First-principles data

According to a learned potential, on a structure that it relaxed and DFT didn't, CaBe2Ge2-type GdIr$_{2}$Si$_{2}$ (partner: sapphire(0001), face: (1 0 0)) has a MLIP work of adhesion to sapphire(0001) (MLIP-relaxed, not DFT-relaxed) of 1.52 J m-2, a ratio of work of adhesion on sapphire(0001) to work of cohesion (computed and relaxed with a machine-learning potential, not DFT) of 0.36 and a γ$_{int}$ with sapphire(0001) (MLIP energy and geometry, not DFT-relaxed) of 2.57 J m-2.